First-principles data

compound	symmetry	theory	formation energy [eV per atom]
Y6AgAl3	P2_1/m	r2SCAN meta-GGA	-0.30